Calculations on ordered Ge0.5Si0.5 (C2/m, No. 12) with r²SCAN+SOC yield an energy separation of the spin-split valence bands of 0.00 meV, a coefficient α of the SOC-induced valence-band spin splitting of 0.00 eV Å, a conduction-band spin splitting of 0.00 meV and a CB spin-splitting coefficient α of 0.00 eV Å.
Calculations on YWN3 (P2_1/m, No. 11) with r²SCAN+SOC yield an energy separation of the spin-split valence bands of 0.00 meV, a coefficient α of the SOC-induced valence-band spin splitting of 0.00 eV Å, a conduction-band spin splitting of 0.00 meV and a CB spin-splitting coefficient α of 0.00 eV Å.